1. Cs2VSe3 (Cmcm): r²SCAN+rVV10 conventional cell volume 804.2 Å³, number of formula units Z 4
2. SiF4 (silicon(IV) fluoride) (I-43m): r²SCAN+D3(BJ) (remark: doubtful: two programs disagree under rVV10) conventional cell volume 148.2 Å³, number of formula units Z 2
3. Ca4GeS5 (I4): DFT (LDA) conventional cell volume 423.8 Å³, number of atoms in the cell 20
4. NaLiV4O8 (F-43m): DFT-PBE conventional cell volume 597.1 Å³, number of atoms in the cell 56
5. RuCa15O16 (Im-3m): DFT-r2SCAN conventional cell volume (64 atoms) 858.9 Å³, volume per atom 13.42 Å³
6. Pd2PtMg (P4/mmm): optPBE-vdW conventional cell volume 62.92 Å³, number of formula units Z 1
7. ScLi3As2 (P-3m1): DFT-PBEsol conventional cell volume 93.23 Å³, number of formula units Z 1, volume per atom 15.54 Å³
8. ZnCd4S5 (I-4m2): PET-OMAD-S (machine-learned potential) conventional cell volume 470.9 Å³, number of formula units Z 2
9. Hf2C (R-3m): DFT-r2SCAN conventional cell volume (hexagonal axes, 9 atoms) 147.1 Å³
10. InB3P2As2 (Cm): GFN1-xTB (tight binding) conventional cell volume 247.6 Å³, number of atoms in the cell 16
11. Nb2InAlO8 (Cm): DFT-PBEsol conventional cell volume (24 atoms) 312.4 Å³
12. Pd4In3 (R-3): DFT-PBEsol conventional cell volume (hexagonal axes, 42 atoms) 705.5 Å³, volume per atom 16.80 Å³